DFT results

## HfIrCoIn (space group Imm2)
HISS results
volume of the unit cell: 131.2 Å³
number of formula units Z: 2
volume per atom: 16.40 Å³

## CsNaHgS2 (space group I-4m2)
PET-OMat-S (machine-learned potential) results
unit cell volume: 292.4 Å³
number of atoms in the cell: 10

## CuSe (space group P4/nmm)
PBE+D3(BJ) results
conventional cell volume (4 atoms): 71.32 Å³

## Cu2BiGaO4 (space group P-3m1)
r2SCAN results
conventional cell volume: 110.1 Å³
number of atoms in the cell: 8

## BaCd2Sb2 (space group P-3m1)
PET-OMAD-S (machine-learned potential) results
cell volume V: 157.1 Å³
number of atoms in the cell: 5

## LiGdSe2 (space group R-3m)
PBEsol results
unit-cell volume (hexagonal axes): 272.0 Å³
number of atoms in the cell: 12

## niccolite (nickel arsenide)
r2SCAN results
cell volume V (Z = 2): 56.36 Å³
volume per atom: 14.09 Å³

## IrCu (space group C2/m)
SevenNet-l3i5 (machine-learned potential) results
conventional cell volume: 283.7 Å³
number of atoms in the cell: 20

## VTa2NbO8 (space group Cmm2)
CHGNet 0.3.0 (machine-learned potential) results
unit-cell volume (24 atoms): 290.5 Å³
volume per atom: 12.11 Å³

## α-cristobalite silica
PET-OMat-S (machine-learned potential) results
unit cell volume (12 atoms): 183.6 Å³

## manganese germanium diphosphide chalcopyrite
LAK results
unit cell volume: 346.6 Å³
number of atoms in the cell: 16
volume per atom: 21.66 Å³

## cobalt ferrite (CoFe2O4) (space group Fd-3m)
SevenNet-0 (machine-learned potential) results
unit-cell volume (56 atoms): 626.0 Å³
volume per atom: 11.18 Å³

## cubic perovskite BTO
PET-OMat-S (machine-learned potential) results
cell volume V (5 atoms): 65.62 Å³

## low kalsilite (KAlSiO4)
PET-OMat-S (machine-learned potential) results
unit cell volume (14 atoms): 209.5 Å³

## Y2Co2Ga (space group Cmmm)
r2SCAN results
unit cell volume: 195.6 Å³
number of formula units Z: 2

## K2NbF6 (space group P-3m1)
r2SCAN+rVV10 results
volume of the conventional unit cell (9 atoms): 132.8 Å³
volume per atom: 14.75 Å³